{"compound": "KLaTe2", "space_group": "R-3m", "method": "G0W0@r2SCAN", "calculated E_g^G₀W₀ [eV]": 2.67}
{"compound": "Ba3Er2O5Cl2", "space_group": "I4/mmm", "method": "G0W0@r2SCAN", "remark": "4f levels left out", "calculated E_g^G₀W₀ [eV]": 5.89}